Simulation summary

HfTi4N6 [Cmcm], As at infinite dilution; r2SCAN; heat of solution of arsenic on the nitrogen sublattice 4.87 eV; E_sol(As_N) at the solubility limit 4.87 eV; relaxation volume of As on the N site 13.8 Å³
Sr3Ce2ThP6 [C2/m]; r2SCAN+rVV10; conduction-band density-of-states effective mass 21 mₑ; effective DOS N_c (T = 300 K) 2.4e+21 cm⁻³; splitting between the lowest and second-lowest conduction bands 0.00 eV; effective mass of holes 1.1 mₑ; hole density-of-states effective mass 1.8 mₑ; valence-band effective DOS at 300 K 6e+19 cm⁻³
AuCr2S4 [Fd-3m]; r2SCAN; imaginary part of the interband dielectric function at 0.5 eV 27; imaginary part of the interband dielectric function at 0.75 eV 7.3; imaginary part of the interband dielectric function at 1 eV 3.7; imaginary part of the interband dielectric function at 1.25 eV 3.3; imaginary part of the interband dielectric function at 1.5 eV 3.6; imaginary part of the interband dielectric function at 2 eV 7.2
Y3PdAu2 [P4/mmm]; r2SCAN; ħω_p (intraband, unscreened) 5.38 eV; unscreened plasma energy (minimum over polarisation directions) 5.06 eV; lowest plasmon energy 11.76 eV; plasmonic FOM (−Re ε/Im ε) at 633 nm 1.0; fraction of incident sunlight absorbed by an opaque specimen 37 %; daylight transmittance of a 10 nm film 61 %
Zr6RhIn2 [P-62m]; r2SCAN; magnetization M 0.15 μ_B/atom
La3SiTe2 [Immm]; r2SCAN+rVV10; ⟨V_Bader⟩(La) 24.4 Å³; ⟨V_Bader⟩(Si) 38.6 Å³; ⟨V_Bader⟩(Te) 42.3 Å³
Sc5Ti [Cmmm]; r2SCAN; average partial charge on scandium by Bader partitioning 0.48 e; average partial charge on titanium by Bader partitioning -2.14 e
Zr3RuO(010) [Cmcm], terminated by half a layer of O over Zr; r2SCAN; WF 3.68 eV
CaC2N2Se2 [C2/c], +3.6% uniaxial strain along [010]; r2SCAN; softest optical mode frequency at q = 0 (negative if unstable) 45.40 cm-1
Cs3Er2Br9 [R-3c]; r2SCAN and r2SCAN+rVV10; static ε_r 6.7
Heusler NbRu2Al, +1.6% uniaxial strain along [001], other dimensions held; SevenNet-0 (machine-learned potential) (remark: without LO-TO splitting); maximum zone-center phonon frequency (no LO-TO splitting) 255 cm-1
Tl2CaBr4 [Pbam]; r2SCAN+rVV10; EFG tensor eigenvalue V_zz for Tl 6.36 ×10²¹ V/m²; η_Q(Tl) 0.87; EFG tensor eigenvalue V_zz for Ca 1.18 ×10²¹ V/m²; η_Q(Ca) 0.79; absolute value of the nuclear quadrupole coupling constant of calcium 1.16 MHz; highest pure quadrupole resonance frequency of calcium 0.232 MHz
CsRbH2 [P4/mmm], +2.4% biaxial strain in the (110) plane, other dimensions held; r2SCAN; computed direct gap E_g,dir 3.325 eV
Cu2ZnSiSe4 [I-4], at 300 K; r2SCAN; lattice component of thermal conductivity (κ_l) 4.8 W/m·K; lattice thermal conductivity κ_pure of isotopically pure material 4.9 W/m·K; lattice contribution to the thermal conductivity with 100 nm grains 2.2 W/m·K; lattice component of thermal diffusivity 2.6 mm²/s; ρc_v 1.82 MJ/(m³ K); heat-capacity-weighted anharmonic linewidth-to-frequency ratio in percent 2.3
LaPt3Ga4 [P4/mmm]; r2SCAN; occupation n_4s per Ga atom 1.1; normalized first moment of the occupied Ga 4s projected density of states about E_F -6.87 eV; occupation n_4p per Ga atom 2.0; normalized first moment of the occupied Ga 4p projected density of states about E_F -3.84 eV
inverse Heusler Fe2CoSi [F-43m]; the RPA on formation and cohesion (on r2SCAN's orbitals) (remark: from ferromagnetic hcp Co); formation energy from exact exchange plus RPA correlation (EXX+RPA) -0.292 eV per atom
KAlO2 [Pna21]; MACE-MPA-0+D3(BJ) (machine-learned potential); softest optical mode frequency at q = 0 (negative if unstable) 67.70 cm-1
anglesite (PbSO4) [Pnma]; r2SCANh; computed smallest direct band-gap energy E_g,dir 5.78 eV
Fm-3m PbTe(110) on Pnma GdScO3(100), fit 2; r2SCAN+rVV10; W_sep 0.645 J/m^2; d_min (film–substrate) 2.41 angstrom; dipole-induced potential shift at the interface 0.436 eV
CaZnVF6 [P-31c]; r2SCAN + spin-orbit coupling; magnetic anisotropy constant K 0.031 MJ/m³; magnetocrystalline energy 0.023 meV per magnetic atom; net spin magnetization 0.29 T
Y2ZnSe4 [Fd-3m]; r2SCAN and r2SCAN+rVV10; electronic contribution to the dielectric constant 6.79; ε_ion 7.83; optical refractive index 2.61; birefringence 0.000; normal-incidence reflectance below the band gap 0.198; electronic contribution to the polarizability 29.2 Å³ per formula unit
BaMgGa2Sn2 [P-3m1]; r2SCAN; modulus of rigidity 21.2 GPa; E 54.2 GPa; ν 0.28; D_calc 5.57 g cm⁻³; bulk modulus of elasticity 39.2 GPa; A_U 2.4
CuSc3N2S2 [P-4m2]; MACE-MPA-0 (machine-learned potential) (remark: without LO-TO splitting); maximum zone-center phonon frequency (no LO-TO splitting) 504 cm-1
Cu2TcBr6 [R-3]; r2SCAN+rVV10; effective mass of electrons in the (001) plane 2.3 mₑ; electron mass parallel to the c-axis 4.9 mₑ
TiW3 [P4/mmm]; r2SCAN; enthalpy of formation -0.02 eV per atom
Os2TaAl [Fm-3m], temperature: 300; Boltzmann equation in the hybrid HSE06; direction-averaged lattice thermal conductivity κ_lat at 300 K from the HSE06 phonon BTE 48.36 W/m·K; LTC in the most thermally resistive direction at 300 K from the phonon Boltzmann equation at the HSE06 level 48.36 W/m·K; ratio of maximum to minimum directional lattice thermal conductivity at 300 K from the Boltzmann transport equation with HSE06 1.00; mean relative phonon linewidth at 300 K (BTE, HSE06) 0.26 %; κ_C/(κ_P + κ_C) at 300 K (phonon BTE, HSE06) 0.35 %
CaGa6 [P4/mmm]; r2SCAN; dip position in the reflection spectrum 480 nm; R_min at the reflectivity dip 61 %
Rb2InBiCl6 [R3]; CAM-B3LYP; atomic volume 37.1 A^3/atom
Y2MnIr4As3 [P-4m2]; SevenNet-l3i5 (machine-learned potential) (remark: not the ground state; doubtful: it relaxed to a cell whose proportions differ from the given one's by over 8%); softest optical mode frequency at q = 0 (negative if unstable) 44.00 cm-1
AlHf3N5 [Cmcm]; r2SCAN; enthalpy of formation -1.72 eV per atom
Ca2Rh2Si [C2/c]; r2SCAN; elastic constant C11 115 GPa; elastic constant C12 62.6 GPa; elastic constant C13 64.4 GPa; elastic constant C22 104 GPa; elastic constant C23 58.8 GPa; elastic constant C33 136 GPa
TaNbCo6Al4 [I4/mmm], -0.75% biaxial strain in the (001) plane; r2SCAN; unit-cell edge length a 3.908 angstrom; c-axis lattice parameter 18.88 angstrom; D_calc 8.472 g cm⁻³; mean NN distance 2.470 angstrom; smallest first-neighbour distance of tantalum 2.668 angstrom; maximum first-shell bond length around tantalum 2.763 angstrom